First-principles data

r2SCAN gives samarium titanium oxide (Sm2TiO5) [No. 62] an rms displacement of O along the a axis at 298 K of 0.082 angstrom, a b-axis RMS displacement of O at 298 K of 0.073 angstrom and an rms vibrational amplitude of oxygen in the c direction at 298 K of 0.085 angstrom.
r2SCAN predicts that strontium platinum nitride (Sr4PtN) [No. 15] has a Vzz at the N nucleus of -0.65 ×10²¹ V/m², a ηQ(N) of 0.51, an absolute value of the nuclear quadrupole coupling constant of nitrogen of 0.320 MHz and a highest ν_NQR(N) of 0.280 MHz.
r2SCAN predicts that cerium protactinium oxide (Ce2PaO6) [No. 71] has a Js of 0.095 T and a spin polarisation P(EF) of 100 %.
r2SCAN gives SrPt2In5 [Immm] a per-atom electron population of the occupied Pt(5d) states of 9.1, an occupied Pt 5d band center relative to the Fermi level of -3.43 eV, a per-atom electron population of the occupied In(5s) states of 1.1, an occupied In 5s band center relative to the Fermi level of -5.79 eV, a per-atom electron population of the occupied In(5p) states of 2.1 and an occupied In 5p band center relative to the Fermi level of -3.40 eV.
r2SCAN + spin-orbit coupling gives holes in BiSb3Te6 [R3m] (remark: The undoped crystal's own electrons and holes change the coefficient by 10 μV/K or more up to 10¹⁹ per cm³ at 300 K, up to 10¹⁹ at 600 K and up to 10²⁰ at 900 K, and the second set's often at heavier doping and lower temperature too. Those values hang on the gap, and on giving electrons and holes the same relaxation time. r2SCAN usually makes a gap too narrow. HSE06 gives these bands a gap of 0.13 eV) an absolute Seebeck coefficient S(T = 600 K) at doping level N = 1e+18 cm⁻³ of 91 μV/K, an absolute Seebeck coefficient S(T = 600 K) at doping level N = 1e+19 cm⁻³ of 148 μV/K and an absolute Seebeck coefficient S(T = 600 K) at doping level N = 1e+20 cm⁻³ of 166 μV/K.
r2SCAN gives La3Zn2In3 [Cmcm] (remark: metallic, and in good metals electrons carry most of the heat) a K/μ of 1.54, a speed of sound (longitudinal) of 3.85 km s⁻¹, a vt of 2.27 km s⁻¹, an average sound speed v_avg of 2.52 km s⁻¹, a Debye temperature of 250 K and a glass limit of κ_lat of 0.52 W/mK.
r2SCAN+rVV10 gives C13H10N2O6S [No. 2] an electron effective mass mn* (density of states) of 6.8 m_0, an effective DOS Nc (T = 300 K) of 4.4e+20 cm^-3, an energy of the next conduction band above the lowest one of 0.15 eV, a hole eff. mass of 43 m_0, an effective hole mass for density of states calculations of 15 m_0 and a 300 K effective density of valence-band states NV of 1.4e+21 cm^-3.
r2SCAN+rVV10 with HSE06 band edges predicts that Im-3m Nb(110) on P4/nmm SrTiN2(001) (remark: this method failed a lab check: a barrier's change between two metals on one substrate) has an n-type Schottky barrier of -0.06 eV and a p-type Schottky barrier of 1.98 eV.